Computed values

| formula | symmetry | theory | result |
|---|---|---|---|
| Li<sub>2</sub>TbSbSe<sub>4</sub> | No. 10 | r²SCAN | hole effective mass at 17° from the c axis 0.15 m₀; m<sub>h</sub> at 17° to the (100) plane normal 0.57 m₀; b-axis hole effective mass 0.83 m₀ |
| YClF<sub>2</sub> | No. 63 | r²SCAN | m<sub>h</sub>* along c 0.84 m₀; b-axis hole effective mass 16 m₀; hole eff. mass (a direction) 32 m₀ |
| Fe<sub>9</sub>Ti<sub>7</sub>O<sub>24</sub> | No. 1 | r2SCAN+U | m<sub>h</sub>* (10° from a) 22 m₀ |
| BaMg<sub>2</sub>N<sub>2</sub> | No. 139 | r²SCAN | valence-band hole effective mass within the ab plane 1.1 m₀; m<sub>h</sub>* along c 0.91 m₀ |
| Ba<sub>4</sub>SrH<sub>10</sub> | No. 166 | r²SCAN | valence-band hole effective mass within the ab plane 0.51 m₀; m<sub>h</sub>* along c 0.73 m₀ |
| SrPtV2O8 | P-3m1 | r²SCAN | valence-band hole effective mass within the ab plane 1.7 m₀; m<sub>h</sub>* along c 3.4 m₀ |
| PbCl2-type ThS2 | Pnma | r²SCAN | m<sub>h</sub>* along c 0.48 m₀; b-axis hole effective mass 0.71 m₀; hole eff. mass (a direction) 1.2 m₀ |
| Cu<sub>2</sub>ZrTeSe<sub>2</sub> | No. 12 | r²SCAN | b-axis hole effective mass 0.12 m₀; hole effective mass at 6° from the c axis 0.58 m₀; m<sub>h</sub> at 6° to the (100) plane normal 2.7 m₀ |